Computed values

Calculations on ZnSnO2 in P4mm with PET-OMat-S+D3(BJ) (machine-learned potential) yield a volume of the conventional unit cell (4 atoms) of 66.41 Å³ and a volume per atom of 16.60 Å³.
Calculations on C15 HfZn2 with DFT-PBEsol yield a unit cell volume of 376.8 Å³ and a number of formula units Z of 8.
With r2SCAN+U, we obtain for lithium hexafluoromolybdate(IV) in P21/c a cell volume V (18 atoms) of 199.4 Å³ and a volume per atom of 11.08 Å³.
Calculations on wurtz-stannite Cu2CdSiSe4 with DFT-HSE06 yield a volume of the conventional unit cell (16 atoms) of 364.3 Å³.
With DFT-HSE06, we obtain for Nb2Ti3Mo4 in P-3m1 a volume of the unit cell (Z = 1) of 145.9 Å³ and a volume per atom of 16.21 Å³.
Calculations on Li2Mg6FeGaO8(CO3)2 in Pc with r2SCAN+U yield a unit cell volume (52 atoms) of 573.6 Å³ and a volume per atom of 11.03 Å³.
With MS-B86bl, we obtain for CdSb2 in I4122 a cell volume V of 380.6 Å³ and a number of formula units Z of 4.
With DFT (LDA), we obtain for TiAg3 in Fm-3m a unit cell volume of 254.1 Å³, a number of atoms in the cell of 16 and a volume per atom of 15.88 Å³.
With DFT-PBEsol, we obtain for RuTiO4 in Cmmm a cell volume V (12 atoms) of 125.4 Å³.
With HSEsol, we obtain for Ag16Cd7PdSi8Se24S8 in Cm a unit cell volume of 3057 Å³ and a number of formula units Z of 2.
With DFT-r2SCAN, we obtain for MgCdZnHgS4 in Pmm2 a unit cell volume of 186.5 Å³, a number of formula units Z of 1 and a volume per atom of 23.31 Å³.
Calculations on SbAt3 in R-3 with optB88-vdW yield a cell volume (hexagonal axes, 24 atoms) of 1117 Å³.
Calculations on Ag2HgSnSeS3 in Cm with r2SCAN+rVV10 yield a cell volume of 400.0 Å³ and a number of atoms in the cell of 16.
With N12, we obtain for Zr2GeSiO8 in I-4 a cell volume of 238.7 Å³ and a number of atoms in the cell of 24.
With optB86b-vdW, we obtain for YZrAs in P4/nmm a unit cell volume (Z = 2) of 132.3 Å³ and a volume per atom of 22.05 Å³.
With DFT-r2SCAN, we obtain for Sc4CSe3 in R-3m a cell volume V (hexagonal axes) of 439.0 Å³, a number of atoms in the cell of 24 and a volume per atom of 18.29 Å³.